Task: estimate the LDA result for Mn$_3$IrRhSe$_8$ (space group Cm) (P = 1 GPa) (remark: not the ground state).
Answer: total magnetic moment per atom 0.78 Bohr magnetons per atom

Q: What does r2SCAN give for Ta$_5$Mn$_3$ (space group P4/mmm)?
A: The total magnetic moment per atom is 0.00 Bohr magnetons per atom.

Q: What does r2SCAN give for CdAs$_2$O$_6$ (space group P-31m)?
A: The total magnetic moment per atom is 0.00 Bohr magnetons per atom.

Task: estimate the rVV10 result for CuSiO3 (space group Pmma) (+3% uniaxial strain along [010], other dimensions held) (remark: not the ground state).
Answer: total magnetic moment per atom 0.20 Bohr magnetons per atom

Q: What does PBEsol give for Mn$_3$FeCo$_2$Ni$_6$ (space group Pmm2)?
A: The total magnetic moment per atom is 1.31 Bohr magnetons per atom.

Task: estimate the PBEsol result for Pd$_3$FeCu$_2$ (space group P4/mmm).
Answer: total magnetic moment per atom 0.64 Bohr magnetons per atom

Q: What does r²SCAN+D4 give for ZnPtTe4 (space group P2/m)?
A: The total magnetic moment per atom is 0.00 Bohr magnetons per atom.

Q: What does r²SCAN+rVV10 give for Na$_3$NbO$_4$ (space group C2/c)?
A: The total magnetic moment per atom is 0.00 Bohr magnetons per atom.

Q: What does r2SCAN give for Ba$_8$ZnGa$_2$ (space group C2/m)?
A: The total magnetic moment per atom is 0.09 Bohr magnetons per atom.

Task: estimate the r2SCAN result for Gd$_2$O$_2$Se (space group P-3m1).
Answer: total magnetic moment per atom 0.00 Bohr magnetons per atom

Task: estimate the r2SCAN result for Ag$_4$TeSe$_2$ (space group P1).
Answer: total magnetic moment per atom 0.00 Bohr magnetons per atom

Task: estimate the r²SCAN+rVV10 result for YSnVS$_5$ (space group C2/m).
Answer: total magnetic moment per atom 0.00 Bohr magnetons per atom

Task: estimate the r2SCAN result for Ba$_6$NiPd (space group P-31c).
Answer: total magnetic moment per atom 0.06 Bohr magnetons per atom

Task: estimate the r2SCAN result for BaLa$_2$O$_4$ (space group Pnma).
Answer: total magnetic moment per atom 0.00 Bohr magnetons per atom

Task: estimate the r2SCAN result for CaTaWC (space group P6$_3$mc).
Answer: total magnetic moment per atom 0.28 Bohr magnetons per atom

Task: estimate the PBEsol+SOC result for Fe4PdPt3 (space group I4/mmm).
Answer: total magnetic moment per atom 1.64 Bohr magnetons per atom